First-principles data

formula & functional & remark & result \\
\hline
R-3m LaCuO2(01-12) on Pca21 CoAsS(010) & r²SCAN+rVV10 with HSE06 band edges & - & valence band discontinuity ΔE_v (positive if higher in LaCuO2) -0.40 eV; conduction band discontinuity ΔE_c (positive if higher in LaCuO2) 1.63 eV \\
cubic CdTe(110)/tetragonal CaZnF4(101) interface & r²SCAN+rVV10 with HSE06 band edges & - & valence band discontinuity ΔE_v (positive if higher in CdTe) 4.85 eV; conduction band discontinuity ΔE_c (positive if higher in CdTe) -1.68 eV \\
rhombohedral Tl2O(0001)/monoclinic As2Te3(001) interface & r²SCAN+rVV10 with HSE06 band edges & - & valence band discontinuity ΔE_v (positive if higher in Tl2O) -0.47 eV; conduction band discontinuity ΔE_c (positive if higher in Tl2O) -0.18 eV \\
orthorhombic Sb2Se3(100)/cubic KI(110) interface & r²SCAN+rVV10 with HSE06 band edges & - & valence band discontinuity ΔE_v (positive if higher in Sb2Se3) 0.714 eV; conduction band discontinuity ΔE_c (positive if higher in Sb2Se3) -2.66 eV \\
orthorhombic Sn2S3(101)/cubic SrTiO3(110) interface & r²SCAN+rVV10 with HSE06 band edges & - & valence band discontinuity ΔE_v (positive if higher in Sn2S3) 1.69 eV; conduction band discontinuity ΔE_c (positive if higher in Sn2S3) -0.43 eV \\
tetragonal MnO2(110)/monoclinic Ga2O3(100) interface & r²SCAN+rVV10 with HSE06 band edges & - & valence band discontinuity ΔE_v (positive if higher in MnO2) -0.465 eV; conduction band discontinuity ΔE_c (positive if higher in MnO2) -2.86 eV \\
tetragonal RuIn3(100)/orthorhombic K2PtS2(001) interface & r²SCAN+rVV10 with HSE06 band edges & - & valence band discontinuity ΔE_v (positive if higher in RuIn3) 1.31 eV; conduction band discontinuity ΔE_c (positive if higher in RuIn3) -0.54 eV \\
cubic InAs(100)/hexagonal YInO3(10-10) interface & r²SCAN+rVV10 with HSE06 band edges & - & valence band discontinuity ΔE_v (positive if higher in InAs) 2.59 eV; conduction band discontinuity ΔE_c (positive if higher in InAs) -0.69 eV \\
Fd-3m ZnAl2S4(110) on F-43m InP(110) & r²SCAN+rVV10 with HSE06 band edges & - & valence band discontinuity ΔE_v (positive if higher in ZnAl2S4) -1.61 eV; conduction band discontinuity ΔE_c (positive if higher in ZnAl2S4) 0.420 eV \\
cubic GaAs(110)/orthorhombic SrZrO3(001) interface & r²SCAN+rVV10 with HSE06 band edges & - & valence band discontinuity ΔE_v (positive if higher in GaAs) 3.69 eV; conduction band discontinuity ΔE_c (positive if higher in GaAs) -0.311 eV \\
Fd-3m La2Zr2O7(110) on F-43m LuNiSb(110) & r²SCAN+rVV10 with HSE06 band edges & - & valence band discontinuity ΔE_v (positive if higher in La2Zr2O7) -4.04 eV; conduction band discontinuity ΔE_c (positive if higher in La2Zr2O7) 1.16 eV \\
cubic AlAs(111)A/rhombohedral GaGeTe(0001) interface & r²SCAN+rVV10 with HSE06 band edges & - & valence band discontinuity ΔE_v (positive if higher in AlAs) 0.293 eV; conduction band discontinuity ΔE_c (positive if higher in AlAs) 1.47 eV \\
cubic GaP(111)B/cubic AlAs(111)A interface, coincidence cell 3 & r²SCAN+rVV10 & not checked against measurements & valence band discontinuity ΔE_v (positive if higher in GaP) 0.04 eV; conduction band discontinuity ΔE_c (positive if higher in GaP) 0.14 eV \\
tetragonal AlGaAs2(112) [zincblende (110)]/tetragonal CuInSe2(110) interface, coincidence cell 2 & HSE06 hybrid DFT & not checked against measurements & valence band discontinuity ΔE_v (positive if higher in AlGaAs2) -0.06 eV; conduction band discontinuity ΔE_c (positive if higher in AlGaAs2) 0.97 eV \\
P2/c ZnWO4(110) on I-42d AgAlTe2(110) & r²SCAN+rVV10 with HSE06 band edges & - & valence band discontinuity ΔE_v (positive if higher in ZnWO4) -3.90 eV; conduction band discontinuity ΔE_c (positive if higher in ZnWO4) -1.52 eV \\
monoclinic Bi2Se3O10(110)/rhombohedral SnSb2Te4(0001) interface & r²SCAN+rVV10 with HSE06 band edges & - & valence band discontinuity ΔE_v (positive if higher in Bi2Se3O10) -2.82 eV \\
cubic Ge(110)/tetragonal InGaP2(112) [zincblende (110)] interface, coincidence cell 2 & r²SCAN+rVV10 & not checked against measurements & valence band discontinuity ΔE_v (positive if higher in Ge) 0.82 eV; conduction band discontinuity ΔE_c (positive if higher in Ge) -0.20 eV \\
tetragonal Sr2ZnN2(001)/cubic BaSnO3(100) interface & r²SCAN+rVV10 with HSE06 band edges & - & valence band discontinuity ΔE_v (positive if higher in Sr2ZnN2) 2.40 eV; conduction band discontinuity ΔE_c (positive if higher in Sr2ZnN2) 1.43 eV \\
rhombohedral Al2O3(0001)/rhombohedral Ba3P2O8(0001) interface & r²SCAN+rVV10 with HSE06 band edges & - & valence band discontinuity ΔE_v (positive if higher in Al2O3) -0.308 eV; conduction band discontinuity ΔE_c (positive if higher in Al2O3) 0.829 eV \\
cubic NaI(110)/monoclinic Y2SiO5(10-1) interface & r²SCAN+rVV10 with HSE06 band edges & - & valence band discontinuity ΔE_v (positive if higher in NaI) 1.86 eV; conduction band discontinuity ΔE_c (positive if higher in NaI) -0.235 eV \\
tetragonal Si3Ge(210) [diamond structure (310)]/cubic NaBr(100) interface & r²SCAN+rVV10 with HSE06 band edges & - & valence band discontinuity ΔE_v (positive if higher in Si3Ge) 2.81 eV; conduction band discontinuity ΔE_c (positive if higher in Si3Ge) -1.70 eV \\
orthorhombic FeP2(010)/cubic Ca3SnO(110) interface & r²SCAN+rVV10 with HSE06 band edges & - & valence band discontinuity ΔE_v (positive if higher in FeP2) -1.46 eV; conduction band discontinuity ΔE_c (positive if higher in FeP2) -0.09 eV \\
tetragonal ZnSnAs2(110)/tetragonal AlInP2(100) [zincblende (110)] interface & r²SCAN+rVV10 with dielectric-dependent hybrid r²SCAN band edges & not checked against measurements & valence band discontinuity ΔE_v (positive if higher in ZnSnAs2) 0.83 eV; conduction band discontinuity ΔE_c (positive if higher in ZnSnAs2) -0.91 eV \\
Fm-3m Rb2O(110) on Pmc21 ScAlN2(110) [wurtzite (10-10)] & r²SCAN+rVV10 with HSE06 band edges & - & valence band discontinuity ΔE_v (positive if higher in Rb2O) -0.04 eV; conduction band discontinuity ΔE_c (positive if higher in Rb2O) -1.50 eV \\